Computed values

When cubic Al<sub>2</sub>NiPt (space group Fm-3m, no. 225) is calculated with revTPSS, the calculated band-gap energy is 0.00 eV.